Task: estimate the PBE+U result for NaFeSn2F11 [No. 12] (remark: another spin order may be lower).
Answer: magnetic moment 4.00 μB per formula unit

Q: What does r²SCAN give for Fe7Ni2 [C2/m]?
A: The magnetic moment is 21.28 μB/formula unit.

Task: estimate the r²SCAN+rVV10 result for Lu8B18O27Cl24 [No. 146].
Answer: net magnetic moment 0.00 μB per formula unit

Q: What does r²SCAN+U+rVV10 give for FeSO3·3H2O [P21/c]?
A: The net magnetic moment is 0.00 μB/formula unit.

Task: estimate the r²SCAN+rVV10 result for Cs2AgCl3 [No. 71].
Answer: net moment per formula unit 0.00 μB

Q: What does r²SCAN+rVV10 give for LiRaPt2Al2 [P-3m1]?
A: The M_tot per f.u. is 0.00 μ_B.

Task: estimate the r²SCAN+rVV10 result for Rb3As7 [No. 148].
Answer: total magnetic moment 0.00 μB per formula unit

Q: What does HSE06 give for pyrochlore Lu2V2O7?
A: The total moment μ_tot is 2.00 μB per formula unit.

Task: estimate the r²SCAN result for Sn2SeS3 [No. 166].
Answer: magnetic moment per formula unit 0.00 μB

Q: What does LDA+U give for NaFeO6Br [P312] (remark: another spin order may be lower)?
A: The magnetic moment per formula unit is 2.00 μB.

Q: What does r²SCAN+U give for SmMn2O5 [No. 55] (remark: 4f moments left out)?
A: The M_tot per f.u. is 0.00 μ_B.

Q: What does r²SCAN give for Na3Sn2NbN4 [P-3m1]?
A: The magnetic moment per formula unit is 0.00 μB.

Q: What does PBEsol give for NaMnH4 [No. 65] (remark: another spin order may be lower)?
A: The total magnetic moment is 2.86 μB/formula unit.

Q: What does r²SCAN give for LiCd [P63/mmc]?
A: The net moment is 0.00 μB/formula unit.

Task: estimate the r²SCAN+rVV10 result for Zr(CO3)2 [No. 14].
Answer: magnetic moment 0.00 μB per formula unit

Task: estimate the HSE06 result for marcasite-type FeSe2 [No. 58].
Answer: net magnetic moment 0.00 μB/formula unit

Task: estimate the r²SCAN result for Ti4CrN5 [No. 87] (remark: other calculations of this phase find no net moment).
Answer: net magnetic moment 2.39 μB per formula unit

Q: What does PBE give for MgAgSb [No. 216]?
A: The magnetic moment per formula unit is 0.00 μB.

Q: What does r²SCAN+rVV10 give for double perovskite La2NiPtO6 (remark: other calculations of this phase find no net moment)?
A: The total moment μ_tot is 2.0 μB per formula unit.

Q: What does LDA give for CoAlGe [No. 129]?
A: The magnetic moment is 0.46 μB/formula unit.

Task: estimate the r²SCAN result for PbPa2ZrO8 [I-4].
Answer: total spin moment per formula unit 0.00 μB

Task: estimate the r²SCAN result for Y4CoZn3 [No. 123].
Answer: net magnetic moment 0.00 μB/formula unit

Task: estimate the r²SCAN result for YThPb6 [No. 225].
Answer: total spin moment 0.00 μB per formula unit

Q: What does revPBE give for PdFe [No. 187] (remark: another spin order may be lower)?
A: The net magnetic moment is 3.19 μB per formula unit.